Within ab initio molecular dynamics (r2SCAN, at a learned potential's melting point), Ti₆Ge₅ [Ibam, No. 72] is found to have an AIMD enthalpy change on melting of 397 kJ/mol, a (V_liquid − V_solid)/V_solid at Tm of 8.6 %, a solid-phase volume Vs at the calculated Tm (AIMD) of 17.40 A^3/atom, an AIMD liquid density at the calculated melting point of 5.20 g/cm^3, an atom-averaged self-diffusivity of the melt at the predicted melting point from first-principles molecular dynamics of 2.9 10⁻⁵ cm²/s and an electronic density of states at the Fermi energy, N(EF), in the molten state at the predicted melting temperature (ab initio MD) of 0.94 per eV and atom.